First-principles data

We ran PET-MAD-S 1.6 (machine-learned potential) on ordered InCl0.75Br0.25 (space group P4/mmm) and found that its volume of the unit cell (8 atoms) is 229.0 Å³. We ran r2SCAN meta-GGA on MgBi2O6 (space group P42/mnm) and found that its volume of the unit cell is 229.6 Å³ and its number of atoms in the cell is 18. When In (space group Cmcm) is calculated with PET-OMAD-S (machine-learned potential) (remark: doubtful: it relaxed to a cell whose proportions differ from the given one's by over 8%), the volume of the unit cell (4 atoms) is 102.8 Å³. When HfCr2 (space group Fd-3m) is calculated with MACE-MPA-0 (machine-learned potential), the volume of the unit cell (24 atoms) is 364.0 Å³ and the volume per atom is 15.17 Å³. We ran HSE06 hybrid DFT on La2Cu2AlInGa4 (space group Pmm2) and found that its volume of the unit cell (10 atoms) is 200.7 Å³. We ran PET-OMat-S (machine-learned potential) on wolframite-type InVO4 and found that its volume of the unit cell (Z = 2) is 138.0 Å³. We ran r2SCAN+rVV10 on Na3Be2Ge3As (space group Cmcm) and found that its volume of the unit cell (Z = 4) is 728.6 Å³ and its volume per atom is 20.24 Å³. When BeHgGeSiAs4 (space group I-4) is calculated with HSEsol, the volume of the unit cell (Z = 2) is 341.1 Å³. We ran r2SCAN+U on TlCeCdBr6 (space group P-31c) and found that its volume of the unit cell (Z = 2) is 673.9 Å³. We ran DFT (PBEsol) on TiFeMo (space group Imma) and found that its volume of the unit cell (Z = 4) is 169.3 Å³. When ZnFeP2O7 (space group P1) is calculated with r2SCAN meta-GGA, the volume of the unit cell is 122.3 Å³ and the number of formula units Z is 1. We ran DFT-LDA on BaSbAs (space group Amm2) and found that its volume of the unit cell (12 atoms) is 364.6 Å³. We ran r2SCAN meta-GGA on HfPd2NiGe2 (space group P-4m2) and found that its volume of the unit cell is 96.58 Å³, its number of atoms in the cell is 6 and its volume per atom is 16.10 Å³. We ran r2SCAN+rVV10 on Ba19In9N9 (space group C2/m) and found that its volume of the unit cell is 4524 Å³ and its number of formula units Z is 4. When Rb3ZnF6 (space group P-1) is calculated with vdW-DF-C09, the volume of the unit cell is 179.1 Å³ and the number of formula units Z is 1. When Cr5Si (space group Cmmm) is calculated with SevenNet-l3i5 (machine-learned potential), the volume of the unit cell (12 atoms) is 140.4 Å³ and the volume per atom is 11.70 Å³. We ran r2SCAN meta-GGA on Ti2W (space group P-3m1) and found that its volume of the unit cell (Z = 1) is 48.96 Å³. We ran r2SCAN meta-GGA on Ir3ZnGa2 (space group P4/mmm) and found that its volume of the unit cell (6 atoms) is 82.14 Å³. We ran PBE+U on GdNi2Ga10 (space group Cmcm) and found that its volume of the unit cell (Z = 4) is 871.5 Å³. When RuBeSi (space group Fdd2) is calculated with DFT (PBE), the volume of the unit cell is 271.9 Å³ and the number of atoms in the cell is 24. We ran DFT (PBE) on YbHfO3 (space group Pnma) and found that its volume of the unit cell is 260.8 Å³, its number of formula units Z is 4 and its volume per atom is 13.04 Å³. When Y2Ag3AuIn2 (space group P-4m2) is calculated with DFT (PBEsol), the volume of the unit cell (8 atoms) is 162.8 Å³. We ran HSE06 hybrid DFT on In3GaP4 (space group Pmn21) and found that its volume of the unit cell is 388.0 Å³, its number of formula units Z is 2 and its volume per atom is 24.25 Å³. We ran rev-vdW-DF2 on Al3InBr12 (space group C2) and found that its volume of the unit cell is 902.5 Å³ and its number of formula units Z is 2. When ZnSi2B12 (space group Pnma) is calculated with r2SCAN meta-GGA, the volume of the unit cell (60 atoms) is 559.2 Å³ and the volume per atom is 9.320 Å³. When In3Ga2Sb5 (space group Cm) is calculated with r2SCAN meta-GGA, the volume of the unit cell is 651.5 Å³ and the number of formula units Z is 2. When AgPuF6 (space group P-31c) is calculated with r2SCAN meta-GGA, the volume of the unit cell (Z = 2) is 289.1 Å³. When Y3RhAgPdGa3 (space group P-6) is calculated with MACE-MPA-0 (machine-learned potential), the volume of the unit cell is 184.5 Å³ and the number of formula units Z is 1. When YNi2Al3 (space group P6/mmm) is calculated with r2SCAN meta-GGA, the volume of the unit cell (Z = 3) is 282.2 Å³ and the volume per atom is 15.68 Å³. When CsRbO (space group R3m) is calculated with r2SCAN+rVV10, the volume of the unit cell (hexagonal axes) is 264.8 Å³, the number of atoms in the cell is 9 and the volume per atom is 29.42 Å³. When TiCo5 (space group F-43m) is calculated with DFT-LDA, the volume of the unit cell (24 atoms) is 262.8 Å³. When Ge4H11NO2Te (space group Pmn21) is calculated with r2SCAN+D3(BJ), the volume of the unit cell is 568.3 Å³ and the number of atoms in the cell is 38.